DFT results

a ZrSi2(021) contact to BiS2(110) was studied in r²SCAN+rVV10 with HSE06 band edges (remark: this method failed a lab check: a barrier's change between two metals on one substrate), where its E_c − E_F at the interface equals 0.0911 eV and its E_F − E_v at the interface equals 1.34 eV.

Within r²SCAN+rVV10 with HSE06 band edges, Pd(111) on Al2O3(01−12) (corundum structure) is found to have an E_c − E_F at the interface of 4.61 eV.

Yb3Ge5 on GaAs(001) was studied in r²SCAN with HSE06 band edges (remark: this method failed a lab check: a barrier's change between two contacts on one III–V crystal; this method failed a lab check: a barrier's change between two nitrides or other such compounds on Si or Ge), where its E_c − E_F at the interface equals 0.214 eV and its E_F − E_v at the interface equals 1.01 eV.

Sr-terminated orthorhombic perovskite-type SrSnO3(010) covered by CuZn(110) was studied in r²SCAN+rVV10 with HSE06 band edges, where its E_c − E_F at the interface equals 0.84 eV.